Computed values

Formula & Space group & Theory & Result \\
\hline
K2NaRhCl6 & P-3m1 & r2SCAN+rVV10 & mean Bader atomic volume of potassium 21.7 Å3; mean Bader atomic volume of sodium 8.6 Å3; mean Bader atomic volume of rhodium 13.1 Å3; mean Bader atomic volume of chlorine 30.7 Å3 \\
CuAu$_5$Zn$_6$ & Immm & DFT (r2SCAN) & mean Bader atomic volume of copper 13.3 Å3; mean Bader atomic volume of gold 19.9 Å3; mean Bader atomic volume of zinc 11.5 Å3 \\
La6NiAs2 & P-62m & r2SCAN+rVV10 & mean Bader atomic volume of lanthanum 26.6 Å3; mean Bader atomic volume of nickel 24.5 Å3; mean Bader atomic volume of arsenic 31.5 Å3 \\
CrTa$_2$Te$_6$ & C2/m & r2SCAN+rVV10 & mean Bader atomic volume of chromium 11.9 Å3; mean Bader atomic volume of tantalum 15.8 Å3; mean Bader atomic volume of tellurium 33.5 Å3 \\
spinel Co$_3$Se$_4$ & - & DFT (r2SCAN) & mean Bader atomic volume of cobalt 11.6 Å3; mean Bader atomic volume of selenium 22.4 Å3 \\
Zr2NbTe4 & C2/m & r2SCAN+rVV10 & mean Bader atomic volume of zirconium 15.9 Å3; mean Bader atomic volume of niobium 17.3 Å3; mean Bader atomic volume of tellurium 34.3 Å3 \\
Ba$_2$CaMoO$_6$ & C2/m & DFT (r2SCAN) & mean Bader atomic volume of barium 22.9 Å3; mean Bader atomic volume of calcium 10.8 Å3; mean Bader atomic volume of molybdenum 8.3 Å3; mean Bader atomic volume of oxygen 13.8 Å3 \\
BaMgGa$_2$Sn$_2$ & P$\bar{3}$m1 & DFT (r2SCAN) & mean Bader atomic volume of barium 29.9 Å3; mean Bader atomic volume of magnesium 8.2 Å3; mean Bader atomic volume of gallium 25.3 Å3; mean Bader atomic volume of tin 35.9 Å3 \\